DFT results

With r²SCAN, we obtain for La2WO5 (Pmmm, #47) a V/N of 15.3 Å³/atom.

Calculations on Nb2V4O9 (P3c1) with r²SCAN+U yield a calculated Kane energy parameter of the lowest vertical band-to-band transition of 0.03 eV, a calculated absorption onset relative to the band gap of 0.28 eV, a birefringence Δn at 589 nm of 0.226 and a n at 589 nm of 2.15.

Calculations on NbCo4Pt (F-43m, #216) (biaxially strained by +1.5% in the (001) plane) with r²SCAN yield a magnetic moment of 1.11 μB/atom.

With PET-MAD-S 1.6 (machine-learned potential), we obtain for RbK2H3 (Immm, #71) a frequency of the lowest Γ-point optical mode (negative values denote imaginary frequencies) of -239.4 cm⁻¹.

With r²SCAN, we obtain for Ba2MgPt2In3 (Cm) a shear elastic modulus of 24.1 GPa, a Young's modulus (Y) of 61.6 GPa, a lateral contraction ratio ν of 0.28, a mass density of 8.01 g cm⁻³, a bulk modulus under hydrostatic loading of 41.5 GPa and a universal elastic anisotropy index of 1.0.

With HSE06+SOC, we obtain for p-type transport in alpha-PbO2-type germanium dioxide a thermopower at 600 K for a doping level of 1e+18 cm⁻³ of 780 μV/K, a thermopower at 600 K for a doping level of 1e+19 cm⁻³ of 582 μV/K, a thermopower at 600 K for a doping level of 1e+20 cm⁻³ of 386 μV/K and a thermopower at 600 K for a doping level of 1e+21 cm⁻³ of 212 μV/K.

With r²SCAN+rVV10, we obtain for the (001) Ga4SnSb2Se surface (I-42m, #121) (outermost layer a half-occupied layer of Ga, subsurface 2 Sb, from the bulk band edges) a surface electron affinity (EA) of 4.16 eV.

Calculations on PdCu4Au (F-43m, #216) with r²SCAN yield an elastic tensor component C11 of 215 GPa, an elastic tensor component C12 of 136 GPa and an elastic tensor component C44 of 61.0 GPa.

Calculations on Co2PdBr6 (C2/c, #15) with r²SCAN+U+rVV10 yield an energy above the convex hull of 91 meV per atom and a mass density of 4.79 g cm⁻³.

Calculations on Y on AlN(000-1) with r²SCAN with HSE06 band edges (remark: this method failed its lab check) yield an n-type SBH of 2.14 eV and a p-type SBH of 3.46 eV.

With r²SCAN+rVV10, we obtain for Ba2YPuS6 (P2_1/c, #14) a calculated band gap of 0.89 eV.

Calculations on crystalline W3HfC4 on top of HfO2, interfacial oxygen 4.5 nm⁻² with r²SCAN (remark: a learned potential made the glass) yield a vacuum work function of the electrode cleaved from the insulator of 5.099 eV.

With r²SCAN+rVV10, we obtain for I41/amd HfSiO4(110) on R-3m KLaTe2(01-12) a work of interfacial separation of 0.622 J/m2, a d_min (film–substrate) of 2.59 angstrom and an interface dipole of -0.0558 eV.

With r²SCAN, we obtain for Gd3ReO8 (P2_1/c, #14) a conduction-band density-of-states effective mass of 3.4 mₑ, a conduction-band effective DOS at 300 K of 1.5e+20 per cm³, an energy separation to the next conduction band of the same spin of 0.02 eV, an effective mass of holes of 11 mₑ, a density of states effective mass of holes of 7.6 mₑ and an effective density of states at the valence band edge at 300 K of 5.3e+20 per cm³.

Calculations on Tl2PbUBr8 (P-1, #2) with r²SCAN+U shifted to the HSE06 gap yield a n(589 nm) at 29° from the a axis of 1.94, a refractive index (589 nm, 22° from c) of 2.04 and an index of refraction at 589 nm along a principal axis tilted 51° from b of 2.08.

Calculations on TiAg2Au (I4/mmm, #139) with MACE-MPA-0 (machine-learned potential) yield a K0 of 111 GPa.

Calculations on Sr5Zn3 (P4/mmm) with r²SCAN yield a distance between the nearest strontium and zinc atoms of 3.33 angstrom.

With r²SCAN+rVV10, we obtain for La4BiSb2Se (P2/m, #10) a bare conduction-electron plasma energy Ep of 3.05 eV, a position of the lowest plasmon resonance of 0.87 eV, an above-plasmon transparency window width of 0.23 eV, a solar energy absorption of an opaque layer of 64 %, a T_vis of a 10 nm film of 42 % and a width of the energy range where the principal components of Re ε differ in sign of 0.00 eV.

With r²SCAN+rVV10, we obtain for Bi3Te4 (R-3m, #166) an exfoliation energy per unit area of 20.7 meV Å⁻² and an E_exf (no vdW term) of 5.3 meV Å⁻².

Calculations on NaSbO3/Na0.5Ag0.5NbO3 on SrTiO3(001) with a dielectric-dependent hybrid+SOC (remark: this method failed a lab check: barrier for electrons) yield a conduction band step from NaSbO3 to Na0.5Ag0.5NbO3 of 0.614 eV.

With r²SCAN, we obtain for Eu3IrO7 (Cmcm, #63) a mass density of 8.61 g cm⁻³.

Calculations on BaNiS2 (P4/nmm, #129) with r²SCAN+SOC yield a m_orb(Ni) for M ∥ [1 −1 0] of 0.078 μB and a m_orb(Ni) for M ∥ [110] of 0.076 μB.

Calculations on SnSi3O6 (R3, #146) with rev-vdW-DF2 yield a single-crystal elastic constant C33 of 38.41 GPa, a single-crystal elastic constant C44 of 5.52 GPa and an isotropic Poisson ratio (VRH) of 0.287.

Calculations on HfIr2In (I4/mmm) with PBEsol yield a K0 of 223 GPa.